Simulation summary

At the r2SCAN level, Ge at the Bi position (Ge_Bi) (8-fold site) in Bi2RuO6 (C2/m, monoclinic) (substitution level 1/8) shows a mean distance from the doped site to its 8 nearest neighbours of 2.421 Å and a change in volume per atom of 1.947 %.